{"formula": "K4ThPu3Se8", "sg": "R-3m", "xc": "r²SCAN+rVV10", "spin polarization P of the electric current [%]": 100}
{"formula": "Rb2CaMnCl6", "sg": "Fm-3m, No. 225", "xc": "r²SCAN+U+rVV10", "highest zero-field quadrupole resonance frequency of the Cl nuclei [MHz]": 5.87}
{"formula": "ScCuB4", "sg": "Pbam", "xc": "DFT (r2SCAN)", "real part ε1 of the complex permittivity for 633 nm light": 1.9, "ε″(633 nm)": 12}
{"formula": "Zr2MnB2", "sg": "P4/mbm", "xc": "DFT (r2SCAN)", "shear modulus of elasticity [GPa]": 92}
{"formula": "Nb2V3As2", "sg": "C2/m", "xc": "DFT (r2SCAN)", "Js [T]": 0.045, "Fermi-level spin polarization [%]": 4}
{"formula": "WSeS", "sg": "P-3m1", "case": "S on W's site", "xc": "r²SCAN+rVV10 with HSE06 band edges", "no. of unpaired e⁻ (charge 0)": 0.00, "no. of unpaired e⁻ (charge -1)": 1, "no. of unpaired e⁻ (charge -2)": 0.00}
{"formula": "ScNiIrZn", "sg": "Pmmm, No. 47", "xc": "DFT (r2SCAN)", "absolute value of the nuclear quadrupole coupling constant of nickel [MHz]": 11.4, "highest zero-field quadrupole resonance frequency of the Ni nuclei [MHz]": 5.93, "Vzz(Zn) [×10²¹ V/m²]": 2.82, "EFG asymmetry (Zn)": 0.68, "absolute value of the nuclear quadrupole coupling constant of zinc [MHz]": 8.33, "highest zero-field quadrupole resonance frequency of the Zn nuclei [MHz]": 2.32}
{"formula": "beta-Ca3N2", "case": "at 300 kelvin", "xc": "DFT (r2SCAN)", "cutoff frequency for 50% of the phonon heat transport [cm⁻¹]": 80, "cutoff frequency for 90% of the phonon heat transport [cm⁻¹]": 236}